Task: estimate the revTPSS result for Cs2SnCl4I2 (I4/mmm).
Answer: median of the optical transition energies 7.738 eV

Q: What does r2SCAN give for lutetium titanium oxide (Lu2Ti2O7) (C2/m, monoclinic)?
A: The bulk modulus is 139 GPa.

Q: What does r2SCAN give for CsAgLi2Sn2S4 (Cm)?
A: The Voigt–Reuss–Hill shear modulus is 5.42 GPa, the Hill-averaged Young's modulus is 13.71 GPa, the Poisson's ratio (Hill) is 0.264, the polycrystalline P-wave velocity is 2.211 km/s and the polycrystalline shear wave velocity is 1.251 km/s.

Q: What does r2SCAN+rVV10 give for Cu2YSb2O4Se2 (I4/mmm, tetragonal)?
A: The width of the hyperbolic frequency range is 0.55 eV and the interband ε2 averaged over 800–2500 nm is 5.7.

Task: estimate the PBEsol result for ZrRh2Cu (P4/mmm).
Answer: Debye temperature from elastic constants 404.2 K

Task: estimate the PET-MAD-S 1.6 (machine-learned potential) result for ordered Al0.8Ga0.2P (I-4, tetragonal) (remark: without LO-TO splitting).
Answer: ω_max(Γ) 433 cm^-1

Task: estimate the r2SCAN+rVV10 result for ordered Cs0.4Rb0.6Br (C2/m, monoclinic).
Answer: energy above the convex hull 54 meV atom⁻¹, cohesive energy Ec 3.11 eV/atom and crystallographic density Dx 3.55 g cm⁻³

Q: What does r2SCAN+rVV10 give for amorphous Hf79Zr21 oxide (remark: a learned potential made the glass)?
A: The dens. is 8.563 g cm⁻³, the modulus of elasticity in tension is 149.203 GPa, the average cation coordination number is 6.467, the mean bond distance is 2.116 Å and the E_form is -3.708 eV/atom.